Calculated properties

* Zr2HfPdSi4 (space group Pm): DFT-r2SCAN unit-cell volume 137.4 Å³, number of formula units Z 1, volume per atom 17.18 Å³
* Co2ZnSbO6 (space group P1): r²SCAN+U volume of the unit cell 106.3 Å³, number of formula units Z 1
* Pd6ZnIn3 (space group P21/m): DFT-r2SCAN unit-cell volume 324.2 Å³, number of formula units Z 2
* TaNbCo5Ni (space group P4/mmm): DFT-HSE06 unit cell volume (Z = 1) 92.49 Å³